Simulation summary

LaYO3 (P21/m) / r2SCAN / average linear TEC at T = 100 K 4.6 ×10⁻⁶ K⁻¹ / average linear TEC at T = 200 K 7.4 ×10⁻⁶ K⁻¹ / average linear TEC at T = 300 K 8.6 ×10⁻⁶ K⁻¹ / average linear TEC at T = 400 K 9.2 ×10⁻⁶ K⁻¹ / average linear TEC at T = 500 K 9.5 ×10⁻⁶ K⁻¹ / average linear TEC at T = 700 K 9.8 ×10⁻⁶ K⁻¹ [lab value: LaYO3 (Pnma): linear thermal expansion coefficient = 11.4 10⁻⁶/K (doped with 10 mol% Sr, moist air, dilatometry)]
Mo3Te4 (R-3) / r2SCAN / average linear TEC at T = 1000 K 8.4 ×10⁻⁶ K⁻¹
V3B4 (Immm) / r2SCAN / average linear TEC at T = 1000 K 8.1 ×10⁻⁶ K⁻¹ / average linear TEC at T = 1300 K 8.3 ×10⁻⁶ K⁻¹